Computed values

compound & symmetry & case & theory & remark & result \\
\hline
Sr₂CuO₂IBr & #107 & - & r2SCAN+U+rVV10 & - & electric field gradient Vzz at Br -0.83 ×10²¹ V/m²; bromine electric field gradient (EFG) asymmetry parameter 0.00; size of the Br NMR quadrupolar coupling CQ 6.21 MHz; highest Br NQR frequency 3.10 MHz \\
KCuZrS₃ & #63 & - & r²SCAN & - & C44 10.7 GPa; C55 37.4 GPa; C66 23.5 GPa \\
MgPd₆Cu & #123 & - & r²SCAN & metallic, and in good metals electrons carry most of the heat & bulk-to-shear modulus ratio 3.68; longitudinal sound velocity 4.60 km s⁻¹; transverse elastic wave velocity vt 2.05 km s⁻¹; average sound velocity 2.31 km s⁻¹; θD 282 K; amorphous limit of the lattice thermal conductivity 0.81 W m-1 K-1 \\
Ca₂ZrMoO₆ & #14 & - & HSE06 & - & max. abs. magnetic moment per Mo atom (within atomic spheres) 1.08 Bohr magnetons \\
Zr₇O₁₁N₂ & #1 & - & r²SCAN & - & C24 9.6 GPa; C25 2.6 GPa; C26 -5.1 GPa; C34 -2.7 GPa; C35 37.4 GPa; C36 -9.0 GPa \\
BaW₂TeO₉ & #4 & (001) surface plane, Ba termination above O, from the bulk band edges & HSE06 & - & surface ionization potential 6.52 eV \\
In₀.₂₅Ga₀.₇₅As₀.₄₃₇₅P₀.₅₆₂₅/InₓGa₁₋ₓP (x = 0.6875) interface, pseudomorphic on GaAs(110) & - & - & HSE06 with spin–orbit coupling & - & conduction band step from In₀.₂₅Ga₀.₇₅As₀.₄₃₇₅P₀.₅₆₂₅ to In₀.₆₈₇₅Ga₀.₃₁₂₅P -0.024 eV; valence band step from In₀.₆₈₇₅Ga₀.₃₁₂₅P to In₀.₂₅Ga₀.₇₅As₀.₄₃₇₅P₀.₅₆₂₅ 0.125 eV; calculated band gap of In₀.₂₅Ga₀.₇₅As₀.₄₃₇₅P₀.₅₆₂₅ 1.592 eV; calculated band gap of In₀.₆₈₇₅Ga₀.₃₁₂₅P 1.693 eV \\
YSi₄B₁₈C & #12 & - & r2SCAN shifted to the HSE06 gap & - & calculated onset–gap separation (E_onset − E_gap) 0.41 eV; direct absorption edge (α = 10 μm⁻¹) 3.02 eV; direct optical absorption coefficient α at λ = 589 nm 0.00 per μm; ideal PCE at 0.5 μm absorber thickness (direct transitions only) 11.3 % \\